Calculated properties

| Compound | Symmetry | Method | Result |
|---|---|---|---|
| Ga₃AlAs₄ | #25 | DFT (PBEsol) | conventional cell volume 181.7 Å³; number of atoms in the cell 8 |
| Rb2PO3F | Pnma | HSE06+D3 | conventional cell volume 492.8 Å³; number of atoms in the cell 28; volume per atom 17.60 Å³ |
| hcp Rh | #194 | r2SCAN meta-GGA | conventional cell volume 27.62 Å³; number of atoms in the cell 2 |
| RuNiSi | #216 | DFT (PBE) | conventional cell volume 167.8 Å³; number of formula units Z 4 |
| MoZn3 | P4/mmm | r2SCAN meta-GGA | conventional cell volume 57.20 Å³; number of atoms in the cell 4 |
| PbO₂ | #141 | HSEsol | conventional cell volume (Z = 4) 184.1 Å³; volume per atom 15.35 Å³ |
| Zr₄C₃N | #123 | MS0 | conventional cell volume (Z = 1) 102.3 Å³ |
| V₁₅Fe | #65 | r2SCAN meta-GGA | conventional cell volume 416.5 Å³; number of atoms in the cell 32 |
| HgGaAsBr2 | Fddd | r2SCAN+rVV10 | conventional cell volume (80 atoms) 2276 Å³; volume per atom 28.45 Å³ |
| Li₂TaNbO₆ | #12 | DFT-LDA | conventional cell volume (40 atoms) 456.3 Å³; volume per atom 11.41 Å³ |
| IrSn₂ | #225 | DFT-LDA | conventional cell volume (Z = 4) 251.7 Å³ |
| BiSbI₂ | #12 | r2SCAN+rVV10 | conventional cell volume 628.6 Å³; number of atoms in the cell 16 |
| Na2SrGeS4 | R3c | PBE+D3 | conventional cell volume (hexagonal axes) 3256 Å³; number of atoms in the cell 144 |
| RuGa₂ | #70 | MACE-MPA-0 (machine-learned potential) | conventional cell volume 346.1 Å³; number of formula units Z 8 |
| Ca₃LaMnBi₅ | #38 | r2SCAN meta-GGA | conventional cell volume 1290 Å³; number of formula units Z 4 |
| CsPbICl₂ | #123 | DFT (PBE) | conventional cell volume (5 atoms) 212.9 Å³ |